Simulation summary

chalcopyrite silver indium disulfide, Ag-on-In antisite (Ag_In), growth conditions giving the lowest defect formation energy
functional: r2SCAN with HSE06 band edges
remark: further charges may be stable
formation energy for EF in the middle of the band gap: 1.16 eV

Ca2Mg2GeSi (P4mm), Si vacancy, in the growth that favours it most
functional: r2SCAN with HSE06 band edges
remark: further charges may be stable
formation energy for EF in the middle of the band gap: 1.43 eV